DFT results

According to r2SCAN+rVV10, against HSE06's band edges, Bi on Te's site in MgCdTe2 (P-4m2) has a defect's donor level, below the conduction-band bottom of 1.94 eV, a defect's acceptor level, above the valence-band top of 0.93 eV and a defect's deepest level, from the nearer band edge of 0.93 eV.
At the r2SCAN, against HSE06's band edges level, the Cl interstitial in orthorhombic AlO<sub>6</sub>Y<sub>3</sub> (Cmc2<sub>1</sub>, orthorhombic) shows a defect's donor level, below the conduction-band bottom of 4.11 eV, a defect's acceptor level, above the valence-band top of 1.97 eV and a defect's deepest level, from the nearer band edge of 1.97 eV.
At the r2SCAN, against HSE06's band edges level, interstitial Co in CdZn3S4 (P-43m) shows a defect's donor level, below the conduction-band bottom of 0.35 eV and a defect's deepest level, from the nearer band edge of 1.14 eV.
At the r2SCAN, against HSE06's band edges level, a substitutional Bi impurity at the Sn site in monoclinic AsBePSn (Cc, monoclinic) shows a defect's donor level, below the conduction-band bottom of 0.80 eV, a defect's deepest level, from the nearer band edge of 0.59 eV, a peak of the defect's emission of 0.67 eV and a defect's classical barrier to capture of 0.83 eV.
At the r2SCAN, against HSE06's band edges level, a substitutional Er impurity at the Zr site in ordered Hf<sub>0.5</sub>Zr<sub>0.5</sub>O<sub>2</sub> (P-4m2, tetragonal) shows a defect's donor level, below the conduction-band bottom of 4.81 eV, a defect's acceptor level, above the valence-band top of 1.15 eV and a defect's deepest level, from the nearer band edge of 1.15 eV.
According to r2SCAN, against HSE06's band edges, the O interstitial in α-PbO2-type F<sub>2</sub>Mg has a defect's donor level, below the conduction-band bottom of 7.89 eV, a defect's acceptor level, above the valence-band top of 4.98 eV and a defect's deepest level, from the nearer band edge of 4.68 eV.
At the r2SCAN, against HSE06's band edges level, the Cl interstitial in orthorhombic O<sub>4</sub>SnZr (Cmmm, orthorhombic) shows a defect's donor level, below the conduction-band bottom of 1.62 eV, a defect's acceptor level, above the valence-band top of 2.28 eV and a defect's deepest level, from the nearer band edge of 1.62 eV.
At the r2SCAN, against HSE06's band edges level, Ti on Sn's site in ilmenite-type MgSnO3 (R-3) shows a defect's donor level, below the conduction-band bottom of 3.60 eV and a defect's deepest level, from the nearer band edge of 0.91 eV.
At the r2SCAN, against HSE06's band edges level, Rh on Ta's site in Li8TaNb7O24 (R3) shows a defect's donor level, below the conduction-band bottom of 3.11 eV, a defect's acceptor level, above the valence-band top of 2.21 eV, a defect's deepest level, from the nearer band edge of 2.51 eV, a peak of the defect's emission of 1.84 eV and a defect's classical barrier to capture of 1.23 eV.
According to a hydrogen-like model (on r2SCAN's band mass), the Cl interstitial in beta-GaN (remark: a hydrogen-like estimate) has a defect's donor level, below the conduction-band bottom of 0.03 eV and a defect's deepest level, from the nearer band edge of 0.03 eV.
At the r2SCAN+rVV10, against HSE06's band edges level, the H interstitial in tetragonal Be<sub>3</sub>HgTe<sub>4</sub> (I-42m, tetragonal) shows a defect's donor level, below the conduction-band bottom of 1.25 eV, a defect's acceptor level, above the valence-band top of 0.69 eV, a defect's deepest level, from the nearer band edge of 0.69 eV and a formation energy of interstitial H⁺ at the valence-band top of 1.31 eV.
At the r2SCAN, against HSE06's band edges level, the H interstitial in trigonal Ge<sub>2</sub>S<sub>14</sub>SiY<sub>6</sub> (P3, trigonal) shows a defect's donor level, below the conduction-band bottom of 1.05 eV, a defect's acceptor level, above the valence-band top of 0.93 eV, a defect's deepest level, from the nearer band edge of 0.93 eV and a formation energy of interstitial H⁺ at the valence-band top of 0.51 eV.